Computed values

* orthorhombic GaB2P3 (space group Imm2, orthorhombic): rVV10 cell volume V (Z = 2) 174.1 Å³
* Au4Li4Ge (space group I4/mmm): hybrid DFT (HSE06) cell volume V 295.0 Å³, number of atoms in the cell 18